We ran r²SCAN+rVV10 on the (100) surface of VTe4 (P4/mcc) and found that its surface ionisation energy is 4.5 eV.

When the (101) monoclinic Al<sub>2</sub>GaN<sub>3</sub> surface (Cm, monoclinic) (terminated by Ga<sub>2</sub>AlN<sub>3</sub> over Al<sub>3</sub>N<sub>3</sub>, from the bulk band edges) is calculated with hybrid DFT (HSE06), the surface ionisation energy is 6.6 eV.

We ran DFT (r2SCAN) on a neutral S vacancy (next to 1 Sn and 2 W) in a sheet of SnWMoS6 (27-atom cell) and found that its ionisation energy is 5.6 eV.

When the (011) surface of AgHgSF (Pmma) is calculated with DFT (r2SCAN), the surface ionisation energy is 5.8 eV.

When the (100) cubic NiSr<sub>2</sub>TeO<sub>6</sub> surface (Fm-3m, cubic) (terminated by a half layer of Sr<sub>2</sub>O<sub>2</sub> over NiTeO<sub>4</sub>, Sr<sub>2</sub>O<sub>2</sub> and NiTeO<sub>4</sub>, from the bulk band edges) is calculated with r²SCAN+U, the surface ionisation energy is 4.4 eV.

When the (101) monoclinic V<sub>2</sub>Mg<sub>2</sub>CuO<sub>8</sub> surface (P2<sub>1</sub>/c, monoclinic) is calculated with r²SCAN+rVV10, the surface ionisation energy is 7.5 eV.

When the (10-14) rhombohedral GaZr<sub>2</sub>P<sub>3</sub>O<sub>12</sub> surface (R-3c, rhombohedral) (terminated by ZrO<sub>2</sub> over O, from the bulk band edges) is calculated with DFT (r2SCAN), the surface ionisation energy is 6.5 eV.

When the (001) tetragonal SiSn surface (P4<sub>3</sub>22, tetragonal) (11.9 Å thick hydrogen-passivated film) is calculated with WC, the surface ionisation energy is 4.8 eV.

When an ultrathin sheet of rhombohedral Bi<sub>2</sub>PoSe<sub>2</sub> (R3m, rhombohedral) (2-layer stack) is calculated with rVV10 (remark: doubtful), the surface ionisation energy is 6.1 eV.

We ran r²SCAN+rVV10 on the (001) monoclinic C<sub>12</sub>H<sub>22</sub>CaO<sub>14</sub> surface (C2, monoclinic) (terminated by H over O, from the bulk band edges) and found that its surface ionisation energy is 6.2 eV.

When the (20-1) surface of Cu3In2GaSe6 (C2) (ending in 3 Se over Cu3InGa2, from the bulk band edges) is calculated with DFT (r2SCAN), the surface ionisation energy is 5.0 eV.

When the (331) surface of Nd2Pt2O7 (Fd-3m) (ending in 2 O over NdPt (out of NdPt3) and 2 O, from the bulk band edges) is calculated with DFT (r2SCAN) (remark: 4f levels left out), the surface ionisation energy is 5.2 eV.

We ran hybrid DFT (HSE06) on the (0001) hexagonal MoWSe<sub>4</sub> surface (P-6m2, hexagonal) (terminated by Se over Mo, from the bulk band edges) and found that its surface ionisation energy is 5.3 eV.

We ran r²SCAN+U on the (10-14) rhombohedral AlFeLa<sub>2</sub>O<sub>6</sub> surface (R-3, rhombohedral) and found that its surface ionisation energy is 6.0 eV.

When the (001) surface of scheelite LuNbO4 (I41/a) (5.4 Å film) is calculated with DFT-PBEsol, the surface ionisation energy is 7.4 eV.

We ran DFT (r2SCAN) on the (250) orthorhombic Ti<sub>2</sub>Ba<sub>3</sub>O<sub>7</sub> surface (Fmm2, orthorhombic) (terminated by BaO2 (out of Ti2Ba3O7) over BaTiO2 (out of Ti2Ba3O7), Ba2TiO5 (out of Ti2Ba3O7), Ba2Ti2O5 (out of Ti2Ba3O7) and Ti2Ba3O7, from the bulk band edges) and found that its surface ionisation energy is 4.8 eV.